Crystal & Symmetry & Theory & Result \\
\hline
Ba₂Ir₂Al₃ & C2/m & r2SCAN & real dielectric function ε1(633 nm) -2.0; ε2 at 633 nm 12 \\
Ta₈N & P4₂/mnm & r2SCAN & real dielectric function ε1(633 nm) -0.30; ε2 at 633 nm 21 \\
BaCu₂Zn₃ & P6/mmm & r2SCAN & real dielectric function ε1(633 nm) -11; ε2 at 633 nm 14 \\
ordered SrSn₀.₂₅Si₀.₇₅ & Pmm2 & r2SCAN & real dielectric function ε1(633 nm) 14; ε2 at 633 nm 8.0 \\
Sc2ZrPt9 & P4/mmm & r2SCAN & real dielectric function ε1(633 nm) 21; ε2 at 633 nm 35 \\
Ba₆Sr₂RhPt & Fm3̄m & r2SCAN & real dielectric function ε1(633 nm) -3.3; ε2 at 633 nm 13 \\
Ba2RhAgGa & P4/nmm & r2SCAN & real dielectric function ε1(633 nm) -2.8; ε2 at 633 nm 9.1 \\
Pt₅TlSi & P4/mmm & r2SCAN & ε2 at 633 nm 28 \\
CaLa2PdPt2Sn3 & Amm2 & r2SCAN & real dielectric function ε1(633 nm) -3.4; ε2 at 633 nm 19 \\
Y₆Ga₂S₃ & C2/m & r2SCAN & real dielectric function ε1(633 nm) -0.16; ε2 at 633 nm 11 \\
Mg₂InN & P6₃/mmc & r2SCAN & real dielectric function ε1(633 nm) -7.2; ε2 at 633 nm 3.8 \\
Sc₄Pt₂ZnGa & R3̄m & r2SCAN & real dielectric function ε1(633 nm) -0.09; ε2 at 633 nm 6.3 \\